First-principles data

SrAu$_{2}$SnSe$_{4}$ (space group I222, #23) by r²SCAN -> unit-cell volume (16 atoms) 460.2 Å³
Hf$_{2}$ZrGeO$_{8}$ (space group I$\bar{4}$2m, #121) by PBEsol -> volume of the unit cell (Z = 2) 257.6 Å³, volume per atom 10.73 Å³